DFT results

crystal, symmetry, case, theory, remark, result
Ta₃AlB₈, P6/mmm, -, r2SCAN meta-GGA, -, volume 9.0 Å³ per atom
Ti₆AuIn, Pm3̄, -, r2SCAN meta-GGA, -, mean Bader charge on titanium atoms 0.71 e; mean Bader charge on gold atoms -2.53 e; mean Bader charge on indium atoms -1.71 e
MnSbF₄, I4₁/amd, -, r²SCAN+U, -, number of 3d electrons per manganese atom in filled states 5.2; centre of gravity of the occupied Mn 3d states with respect to the top of the valence band -3.92 eV; number of 5s electrons per antimony atom in filled states 1.8; centre of gravity of the occupied Sb 5s states with respect to the top of the valence band -8.16 eV; number of 5p electrons per antimony atom in filled states 1.6; centre of gravity of the occupied Sb 5p states with respect to the top of the valence band -4.47 eV
Ag2AsOF5, Imm2, +1% biaxial strain in the (001) plane, HSE06 hybrid DFT, -, computed Eg (direct) 3.314 eV; optical transition energy (median) 13.04 eV; strain energy per atom 0.344 meV/atom; mean biaxial stress (tension positive) 0.545 GPa
ThNi2Si2, I4/mmm, -, r2SCAN meta-GGA, -, absorptive part of the interband relative permittivity at 0.5 eV 38; absorptive part of the interband relative permittivity at 0.75 eV 27; absorptive part of the interband relative permittivity at 1 eV 16; absorptive part of the interband relative permittivity at 1.25 eV 12; absorptive part of the interband relative permittivity at 1.5 eV 15; absorptive part of the interband relative permittivity at 2 eV 16
ScZrTi₂N₄, P2/m, -, r2SCAN meta-GGA, -, volume-specific absorption cross-section σ_abs/V of a small sphere in H₂O (400–700 nm) 43 μm²/μm³; volume-specific absorption cross-section σ_abs/V of a small sphere in H₂O (700–1350 nm) 3.2 μm²/μm³
FeCr₃(PO₄)₆, P1, -, r²SCAN+U, -, log-log slope of magnetic moment versus volume 0.35; hydrostatic bulk modulus 59.3 GPa
Ra2LuTaO6, Fm-3m, -, PBE0, -, volume 15.2 Å³ per atom
Mg₃BiN, C2/m, -, r2SCAN meta-GGA, -, mean Bader charge on magnesium atoms 1.47 e; mean Bader charge on bismuth atoms -1.88 e; mean Bader charge on nitrogen atoms -2.53 e
C₁₀H₁₀N₄O₆, Fdd2, -, r²SCAN+rVV10, -, number of 2p electrons per nitrogen atom in filled states 2.6; centre of gravity of the occupied N 2p states with respect to the top of the valence band -7.02 eV
KCrUO₆(NO₃), P2₁/c, -, r2SCAN meta-GGA, -, mean Bader charge on potassium atoms 0.92 e; mean Bader charge on chromium atoms 2.22 e; mean Bader charge on uranium atoms 3.09 e; mean Bader charge on nitrogen atoms 0.90 e; mean Bader charge on oxygen atoms -0.79 e
Pd₂PTe₃, P3̄m1, with the lattice vectors of Pd₂AsTe₃, r2SCAN meta-GGA, -, N(E) within ~0.4 eV of EF 0.409 states/eV per atom
cubic sodium chloride (100) on a tetragonal zinc tin arsenide (100) substrate, -, -, r²SCAN+rVV10 with HSE06 band edges, -, valence band offset (NaCl relative to ZnSnAs₂) -2.52 eV; conduction band offset (NaCl relative to ZnSnAs₂) 3.52 eV
Ca(AsF₆)F, P1̄, -, r2SCAN meta-GGA, -, minimum arsenic–fluorine bond distance d_min 1.70 angstrom; minimum calcium–fluorine bond distance d_min 2.26 angstrom
C10H6B2F4N4, C2/m, at 6 GPa, r²SCAN+D3(BJ), -, computed Eg (direct) 3.817 eV
AlPt, Pm3̄m, with the lattice vectors of ScPt, optB88-vdW, doubtful, ⟨vF⟩ 8.769 10⁵ m/s